Simulation summary

[r2SCAN with HSE06 band edges] Mg2B2O5 (space group P-1), N on O's site, site 2i at 0.06 0.86 0.3: unpaired-electron count n_unp at a net charge of 0 = 1, unpaired-electron count n_unp at a net charge of -1 = 0.00
[HSE06] Cs2GeBr6 (space group Fm-3m), (110) surface, 7.5 Å film: theoretical direct gap E_g,dir = 2.505 eV
[r2SCAN+U] HfTaMoO6 (space group P-31c): Hf phonon band center = 155 cm-1, Ta phonon band center = 178 cm-1, Mo phonon band center = 210 cm-1, O phonon band center = 460 cm-1
[HSE06] ThSi2-type YSi2 (space group I4_1/amd), Rh dopant on a Si site, 1 in 20: substitutional energy = -3.53 eV
[r2SCAN] YIr2GaSi (space group P4/nmm) (remark: metallic, and in good metals electrons carry most of the heat): bulk modulus divided by modulus of rigidity = 3.29, speed of sound (longitudinal) = 4.75 km/s, shear-wave speed c_s = 2.21 km/s, mean sound velocity v_m = 2.49 km/s, Θ_D = 288 K, lower limit of lattice thermal conductivity = 0.77 W/m·K
[r2SCAN+rVV10] HgPSe2S (space group P-1): convex hull distance ΔE_hull = 0.0 meV per atom, E_coh = 2.78 eV per atom, density = 5.47 g cm⁻³, formation energy E_f calculated with spin–orbit coupling (SOC) = -0.230 eV per atom
[HSE06] Sc2Zr6SO (space group Fm-3m) (remark: doubtful: it includes the strain energy of another functional's geometry): formation energy per atom = -0.97 eV per atom
[r2SCAN] Mn2CoAl (space group F-43m), (111) surface plane, top layer Mn, then Al: WF = 3.25 eV
[HSE06] a-Si36.36N18.18O45.45 (at.%), As dopant on a Si site (remark: this method missed its lab check in oxides; a learned potential made the glass; HSE06 spreads holes too much in silica): standard deviation over sites of the vertical charge transition level above the VBM, charge +1 to 0 = 0.41 eV, standard deviation over sites of the vertical charge transition level above the VBM, charge 0 to -1 = 0.45 eV
[HSE06] CaPbTi2O6 (space group Amm2): theoretical smallest direct band-gap energy E_g,dir = 3.88 eV, density = 5.66 g cm⁻³, energy relative to competing phases = 8 meV per atom
[r2SCAN] BaSr4Ca4 (space group I4/mmm): shear elastic modulus = 7.2 GPa, Young's modulus E = 18.3 GPa, Poisson's ratio = 0.27, density = 2.33 g cm⁻³, bulk modulus −V(∂P/∂V) = 13.4 GPa, A_U = 2.6
[PBEsol0] BaCdO2 (space group P3_121): bulk modulus B_0 = 83 GPa
[r2SCAN] Ca6GaN5 (space group P6_3/mcm): magnitude of e²qQ/h at the Ga site = 92.5 MHz, highest zero-field quadrupole resonance frequency of the Ga nuclei = 46.2 MHz
[HSE06] CsMn4As3 (space group P4/mmm): theoretical smallest direct band-gap energy E_g,dir = 1.21 eV
[r2SCAN] Er3Si3O10F (space group P2_1/c): elastic stiffness constant C44 = 58.1 GPa, elastic stiffness constant C55 = 97.8 GPa, elastic stiffness constant C66 = 64.7 GPa, elastic stiffness constant C15 = -5.2 GPa, elastic stiffness constant C25 = -14.9 GPa, elastic stiffness constant C35 = 11.8 GPa
[r2SCAN+rVV10 with HSE06 band edges] BaP3 (space group C2/m), S dopant on a P site, site 8j at 0.08 0.27 0.71 (remark: further charges may be stable): zero-phonon transition energy for hole capture by the q = -1 defect = 0.93 eV, lattice relaxation energy for hole capture by the -1 charge state = 0.27 eV, average phonon energy for hole capture in charge state -1 = 21 meV, Huang–Rhys factor (lower bound) for hole capture in the -1 charge state = 12.9, classical nonradiative hole-trapping barrier (defect charge -1 before capture) = 0.40 eV, luminescence peak if a centre of charge -1 captures a hole radiatively = 0.66 eV
[r2SCAN] V3CrB4 (space group Pmm2): optical absorption per unit volume of a small spherical particle in water between 400 and 700 nm = 13 μm²/μm³, optical absorption per unit volume of a small spherical particle in water between 700 and 1350 nm = 4.3 μm²/μm³
[r2SCAN] Li2ZnSiTe4 (space group I-42m): maximum directional lattice thermal conductivity at 300 K from the Boltzmann transport equation with r2SCAN = 6.95 W/m·K, r2SCAN gain in phonon thermal conductivity at 300 K with all elements monoisotopic = 3.8 %
[r2SCAN+rVV10] Y2Zn2Pb (space group P4/mbm) (remark: doubtful): electronic DOS in a window of about ±0.2 eV centered on the Fermi energy = 0.386 states/eV per atom
[r2SCAN+rVV10] monoclinic zirconia(11-1) covered by Co2AlSi2(11-20) (remark: this method failed a lab check: work of separation): W_sep = 1.24 J/m2
[r2SCAN+rVV10] Sc2OI3 (space group C2/m): convex hull distance ΔE_hull = 7 meV per atom, E_coh = 4.67 eV per atom, density = 4.66 g cm⁻³, formation energy E_f calculated with spin–orbit coupling (SOC) = -2.053 eV per atom
[HSE06] Ce2FeO5 (space group Pnma): theoretical smallest direct band-gap energy E_g,dir = 0.34 eV
[HLE17] Li2MgGeTe4 (space group I-4), +1% biaxial strain in the (001) plane: theoretical direct gap E_g,dir = 1.672 eV
[r2SCAN+U] perovskite TlCrO3, (010) surface plane, top layer O, then Cr, from the bulk band edges: surface ionization potential = 5.76 eV